triclinic Fe2N (diiron nitride) (P-1) | DFT-r2SCAN | magnetic moment per formula unit: 3.14 μB
triclinic ZnGa2SiS6 (P1) | r²SCAN+rVV10 | magnetic moment per formula unit: 0.00 μB
cubic Heusler Mn3Ga | vdW-DF-C09 (remark: not the ground state) | magnetic moment per formula unit: 2.62 μB
Nd(C4H10O4)Cl3·6H2O (P-1) | r²SCAN+D4 (remark: 4f moments left out) | magnetic moment per formula unit: 0.00 μB
Ag2CdSiTe3Se (Cm) | DFT-r2SCAN | magnetic moment per formula unit: 0.00 μB
filled skutterudite CaFe4Sb12 | vdW-DF3-opt2 | magnetic moment per formula unit: 1.95 μB
LaAc3Ni2Pd2 (Pmm2) | DFT-PBEsol | magnetic moment per formula unit: 0.00 μB
double perovskite Sr2CaUO6 | DFT-r2SCAN | magnetic moment per formula unit: 0.00 μB
rhombohedral Zr2TiN4 (R-3m) | DFT-r2SCAN | magnetic moment per formula unit: 0.00 μB
monoclinic KZnAuCl4 (C2) | r²SCAN+rVV10 | magnetic moment per formula unit: 0.00 μB
MnFeSn (Pnma) | vdW-DF | magnetic moment per formula unit: 5.76 μB
tetragonal K10Zn4Ge4Se3S14 (I-4m2) | DFT-HSE06 | magnetic moment per formula unit: 0.00 μB
trigonal CrRhPt2 (P3121) | DFT-r2SCAN | magnetic moment per formula unit: 2.41 μB
tetragonal NaLi2Au2 (P4/mbm) | DFT (LDA) | magnetic moment per formula unit: 0.00 μB
Zr5Au4Al (P4/mmm) | DFT-r2SCAN | magnetic moment per formula unit: 0.00 μB
rhombohedral Ti6PbBi3 (R3m) | DFT-r2SCAN | magnetic moment per formula unit: 0.00 μB
Hf3Co4Zn (R-3m) | DFT-r2SCAN | magnetic moment per formula unit: 2.13 μB
trigonal OsF6 (osmium(VI) fluoride) (P-31m) | r²SCAN+D3(BJ) (remark: another spin order may be lower) | magnetic moment per formula unit: 2.00 μB
MAX-phase chromium aluminium carbide | BEEF-vdW (remark: in its own antiferromagnetic order) | magnetic moment per formula unit: 0.00 μB
tetragonal LaVO4 (lanthanum orthovanadate) (I41/a) | DFT-r2SCAN | magnetic moment per formula unit: 0.00 μB
monoclinic PdVB5P6O26 (P2) | DFT-r2SCAN | magnetic moment per formula unit: 0.00 μB
monoclinic NS2O2 (Cm) | r²SCAN+D4 | magnetic moment per formula unit: 0.00 μB
monoclinic K2Cd4MnO4(ClO4)(OH)8 (P21) | DFT-r2SCAN | magnetic moment per formula unit: 0.00 μB
orthorhombic BaAg2MnS4 (I222) | DFT-r2SCAN | magnetic moment per formula unit: 3.17 μB
monoclinic ScZr2Ni2 (C2/m) | DFT-r2SCAN | magnetic moment per formula unit: 0.00 μB
orthorhombic Ca2WPN5 (Pmc21) | DFT-r2SCAN | magnetic moment per formula unit: 0.00 μB
Fe5Ir4 (I4/mmm) | DFT-HSE06 (remark: not the ground state) | magnetic moment per formula unit: 16.00 μB
monoclinic ZnMnO2 (C2/m) | BLYP | magnetic moment per formula unit: 0.00 μB
SrTa4V2O16 (Amm2) | PBE+U | magnetic moment per formula unit: 0.00 μB
tetragonal Cu4TiSe4 (I-42m) | r²SCAN+rVV10 | magnetic moment per formula unit: 0.00 μB
triclinic K2CaCrCl6 (P-1) | r²SCAN+rVV10 | magnetic moment per formula unit: 0.00 μB
CoAgNi (P3m1) | vdW-DF-cx (remark: doubtful) | magnetic moment per formula unit: 0.00 μB